First-principles data

Formula	Space group	Case	Theory	Remark	Result
TiP-type HfP	-	electrons	r2SCAN with spin–orbit coupling	The undoped crystal's own electrons and holes change the coefficient by 10 μV/K or more up to 10²¹ per cm³ at 300 K, up to 10²¹ at 600 K and up to 10²¹ at 900 K, and the second set's often at heavier doping and lower temperature too. Those values hang on the overlap, and on giving electrons and holes the same relaxation time. r2SCAN can close a real gap	peak thermoelectric power factor per relaxation time at 600 K 16 ×10¹⁰ W/(m K² s); peak thermoelectric power factor per relaxation time at 900 K 24 ×10¹⁰ W/(m K² s)
ordered AgGaSe₀.₅S₁.₅	C2	electrons	r2SCAN with spin–orbit coupling	-	peak thermoelectric power factor per relaxation time at 300 K 1.6 ×10¹⁰ W/(m K² s); peak thermoelectric power factor per relaxation time at 600 K 4.4 ×10¹⁰ W/(m K² s); peak thermoelectric power factor per relaxation time at 900 K 7.8 ×10¹⁰ W/(m K² s)
Bi2SeS2	Immm	electrons	HSE06 with spin–orbit coupling	-	maximum power factor per unit relaxation time (PF/τ) for Seebeck magnitudes ≥ 100 μV/K at 300 K 7.4 ×10¹⁰ W/(m K² s)
calcium magnesium oxide CaMg₃O₄	Cmmm	electrons	HSE06 with spin–orbit coupling	-	peak thermoelectric power factor per relaxation time at 300 K 2.5 ×10¹⁰ W/(m K² s); peak thermoelectric power factor per relaxation time at 600 K 6.9 ×10¹⁰ W/(m K² s); peak thermoelectric power factor per relaxation time at 900 K 12 ×10¹⁰ W/(m K² s)
calcium zinc arsenide CaZn₂As₂	P-3m1	holes	HSE06 with spin–orbit coupling	-	maximum power factor per unit relaxation time (PF/τ) for Seebeck magnitudes ≥ 100 μV/K at 300 K 4.1 ×10¹⁰ W/(m K² s); maximum power factor per unit relaxation time (PF/τ) for Seebeck magnitudes ≥ 100 μV/K at 600 K 13 ×10¹⁰ W/(m K² s); maximum power factor per unit relaxation time (PF/τ) for Seebeck magnitudes ≥ 100 μV/K at 900 K 32 ×10¹⁰ W/(m K² s)
AgIn₂SbTe₂	Cmc2₁	holes	r2SCAN with spin–orbit coupling	The undoped crystal's own electrons and holes change the coefficient by 10 μV/K or more up to 10¹⁸ per cm³ at 300 K, up to 10¹⁹ at 600 K and up to 10²⁰ at 900 K, and the second set's often at heavier doping and lower temperature too. Those values, of which some even have their sign reversed, hang on the gap, and on giving electrons and holes the same relaxation time. r2SCAN usually makes a gap too narrow. HSE06 gives these bands a gap of 0.35 eV	peak thermoelectric power factor per relaxation time at 300 K 6.3 ×10¹⁰ W/(m K² s); peak thermoelectric power factor per relaxation time at 600 K 14 ×10¹⁰ W/(m K² s); peak thermoelectric power factor per relaxation time at 900 K 19 ×10¹⁰ W/(m K² s)
α-NaFeO2-type SrHfN₂	-	holes	HSE06 with spin–orbit coupling	-	peak thermoelectric power factor per relaxation time at 300 K 5.7 ×10¹⁰ W/(m K² s); peak thermoelectric power factor per relaxation time at 600 K 25 ×10¹⁰ W/(m K² s); peak thermoelectric power factor per relaxation time at 900 K 57 ×10¹⁰ W/(m K² s)
antifluorite Rb₂Te	-	holes	r2SCAN with spin–orbit coupling	The holes are so heavy that they may hop rather than move in bands, which the calculation assumes	peak thermoelectric power factor per relaxation time at 300 K 8.6 ×10¹⁰ W/(m K² s); peak thermoelectric power factor per relaxation time at 600 K 6.8 ×10¹⁰ W/(m K² s); peak thermoelectric power factor per relaxation time at 900 K 5.5 ×10¹⁰ W/(m K² s)
barium magnesium selenide BaMg₂Se₃	Immm	holes	HSE06 with spin–orbit coupling	-	peak thermoelectric power factor per relaxation time at 300 K 14 ×10¹⁰ W/(m K² s); peak thermoelectric power factor per relaxation time at 600 K 36 ×10¹⁰ W/(m K² s); peak thermoelectric power factor per relaxation time at 900 K 57 ×10¹⁰ W/(m K² s)
intermetallic RhSn	P2₁3	holes	HSE06 with spin–orbit coupling	-	peak thermoelectric power factor per relaxation time at 300 K 8.5 ×10¹⁰ W/(m K² s); peak thermoelectric power factor per relaxation time at 600 K 26 ×10¹⁰ W/(m K² s); peak thermoelectric power factor per relaxation time at 900 K 35 ×10¹⁰ W/(m K² s)
PtAsP	P2₁3	holes	r2SCAN with spin–orbit coupling	The undoped crystal's own electrons and holes change the coefficient by 10 μV/K or more up to 10¹⁸ per cm³ at 900 K, and the second set's often at heavier doping and lower temperature too. Those values hang on the gap, and on giving electrons and holes the same relaxation time. r2SCAN usually makes a gap too narrow. HSE06 gives these bands a gap of 1.10 eV	peak thermoelectric power factor per relaxation time at 300 K 26 ×10¹⁰ W/(m K² s); peak thermoelectric power factor per relaxation time at 600 K 69 ×10¹⁰ W/(m K² s); peak thermoelectric power factor per relaxation time at 900 K 110 ×10¹⁰ W/(m K² s)
sodium aluminum arsenide Na₃AlAs₂	Ibam	electrons	r2SCAN with spin–orbit coupling	-	maximum power factor per unit relaxation time (PF/τ) for Seebeck magnitudes ≥ 100 μV/K at 300 K 1.9 ×10¹⁰ W/(m K² s); maximum power factor per unit relaxation time (PF/τ) for Seebeck magnitudes ≥ 100 μV/K at 600 K 19 ×10¹⁰ W/(m K² s)
Cu2S	P43212	electrons	r2SCAN with spin–orbit coupling	The undoped crystal's own electrons and holes change the coefficient by 10 μV/K or more up to 10¹⁸ per cm³ at 900 K, and the second set's often at heavier doping and lower temperature too. Those values hang on the gap, and on giving electrons and holes the same relaxation time. r2SCAN usually makes a gap too narrow	peak thermoelectric power factor per relaxation time at 300 K 8.1 ×10¹⁰ W/(m K² s); peak thermoelectric power factor per relaxation time at 600 K 28 ×10¹⁰ W/(m K² s); peak thermoelectric power factor per relaxation time at 900 K 52 ×10¹⁰ W/(m K² s)
palladium phosphide PdP₂	C2/c	electrons	HSE06 with spin–orbit coupling	-	peak thermoelectric power factor per relaxation time at 300 K 13 ×10¹⁰ W/(m K² s); peak thermoelectric power factor per relaxation time at 600 K 43 ×10¹⁰ W/(m K² s); peak thermoelectric power factor per relaxation time at 900 K 80 ×10¹⁰ W/(m K² s)
TeO₂	P-1	electrons	HSE06 with spin–orbit coupling	-	peak thermoelectric power factor per relaxation time at 300 K 18 ×10¹⁰ W/(m K² s); peak thermoelectric power factor per relaxation time at 600 K 31 ×10¹⁰ W/(m K² s); peak thermoelectric power factor per relaxation time at 900 K 37 ×10¹⁰ W/(m K² s)
Sr₂ZnTe₂F₂	P-4m2	holes	HSE06 with spin–orbit coupling	-	peak thermoelectric power factor per relaxation time at 300 K 27 ×10¹⁰ W/(m K² s); peak thermoelectric power factor per relaxation time at 600 K 49 ×10¹⁰ W/(m K² s); peak thermoelectric power factor per relaxation time at 900 K 65 ×10¹⁰ W/(m K² s)